Simulation summary

| Formula | Space group | Functional | Density of states at the Fermi level [per eV per atom] |
|---|---|---|---|
| monoclinic GeNb$_{2}$Ni | P2$_{1}$/m, No. 11 | r²SCAN | 0.79 |
| hexagonal GaMn$_{3}$ | - | r²SCAN | 0.59 |
| tetragonal AuGa$_{2}$La$_{3}$ | P4/mmm, No. 123 | r²SCAN | 0.96 |
| monoclinic Cu$_{2}$Sn$_{4}$Sr$_{3}$ | C2/m, No. 12 | r²SCAN | 0.46 |
| tetragonal NiPtRh$_{6}$ | P4/mmm, No. 123 | r²SCAN | 1.18 |
| MgNbTeO6 | P-31c | r²SCAN | 0.085 |
| monoclinic InNiSe$_{3}$Ti | P2$_{1}$/m, No. 11 | r²SCAN | 0.45 |
| Fe3PtAl4 | Pmmm | r²SCAN | 0.25 |
| HfZr2Ga9 | P4/mmm | r²SCAN | 0.37 |
| cubic AlFe$_{2}$Si | Fm$\bar{3}$m, No. 225 | r²SCAN | 0.63 |
| Sc2Ni3Al5 | Cmc21 | r²SCAN | 0.45 |
| FeNi4Pt3 | Immm | r²SCAN | 0.82 |
| monoclinic IrLa$_{6}$Te$_{5}$ | C2/m, No. 12 | r²SCAN+rVV10 | 0.58 |
| monoclinic LiS$_{6}$Tl$_{3}$U$_{2}$ | C2/m, No. 12 | r²SCAN+rVV10 | 0.18 |
| monoclinic Ba$_{6}$PSSb$_{2}$ | P2$_{1}$/c, No. 14 | r²SCAN+rVV10 | 0.36 |
| tetragonal Mg$_{4}$NiZn | I4/mcm, No. 140 | r²SCAN | 0.36 |
| tetragonal Fe$_{4}$Ta$_{3}$Ti | P4/mmm, No. 123 | r²SCAN | 0.56 |
| trigonal MgSc$_{2}$Zr$_{2}$ | P$\bar{3}$m1, No. 164 | r²SCAN | 0.74 |
| orthorhombic CoGa$_{4}$Th | Cmcm, No. 63 | r²SCAN | 0.40 |
| MgHfCuAu | F-43m | r²SCAN | 0.43 |
| trigonal Al$_{2}$O$_{9}$SbSr$_{3}$ | P$\bar{3}$m1, No. 164 | r²SCAN | 0.23 |
| orthorhombic Rh$_{2}$Sr$_{3}$ | Cmmm, No. 65 | r²SCAN | 0.61 |
| Ca3MnNb3N8 | R-3m | r²SCAN | 0.17 |
| rhombohedral Cu$_{6}$InPd$_{12}$ | R$\bar{3}$, No. 148 | r²SCAN | 0.63 |